Simulation summary

Compound	Symmetry	Theory	Result
ZrSb2	Pnnm	DFT-r2SCAN	E_hull 0.0 meV per atom; cohesive energy 4.23 eV/atom; total density of states (TDOS) at E_F 0.17 per eV per atom; bare Sommerfeld coefficient 1.20 mJ/(mol K²); mass per unit volume 7.48 g cm⁻³; ΔH_f (incl. SOC) -0.637 eV/atom
CoNi8Cu2	C2/m	DFT-r2SCAN	E_hull 34 meV per atom; cohesive energy 4.49 eV/atom; total density of states (TDOS) at E_F 0.88 per eV per atom; bare Sommerfeld coefficient 22.9 mJ/(mol K²); mass per unit volume 9.26 g cm⁻³